{"formula": "vanadium diphosphide (VP2)", "sg": "C2/m", "case": "(100) surface plane, top layer P, then P and V", "xc": "r²SCAN", "mean tensile surface stress (τ11 + τ22)/2 [N/m]": 0.4}
{"formula": "ordered Hf0.5Zr0.5O2", "sg": "P21", "xc": "r²SCAN", "average volume of hafnium atoms by Bader partitioning [Å^3]": 9.8, "average volume of zirconium atoms by Bader partitioning [Å^3]": 9.9, "average volume of oxygen atoms by Bader partitioning [Å^3]": 12.0}